Computed values

tetragonal HgZn2SeTe2 [I-4m2, No. 119] was studied in PET-OMat-S+D3(BJ) (machine-learned potential), where its mean atomic volume equals 28.4 Å³ per atom.
Within r²SCAN, Li2Cd3SiAs4 [I-42m] is found to have a formation energy of -0.42 eV/atom.